Task: estimate the r2SCAN+U result for rhombohedral CaCu3V4O12 [R-3].
Answer: magnetization 0.060 T and degree of spin polarisation at the Fermi energy 100 %

Task: estimate the HSE06 result for trigonal InGa2Al3Sb6 [P3m1] (under 3 GPa).
Answer: lowest Γ-point phonon frequency excluding acoustic modes (imaginary reported as negative) 29.12 cm^-1

Task: estimate the SOGGA result for As substituting for Te (site 2 of 3) in 1T'-TaTe2 [C2/m] (1 in 18) (remark: doubtful: it includes the strain energy of another functional's geometry).
Answer: energy of substitution 0.47 eV

Q: What does r2SCAN+rVV10 give for trigonal TlCuOsBr6 [P312]?
A: The formation energy from the elements is -0.37 eV per atom.